{"formula": "CaAsH", "sg": "R3m", "xc": "PBEsol+D3(BJ)", "volume of the unit cell (hexagonal axes) [Å³]": 156.9, "number of atoms in the cell": 9}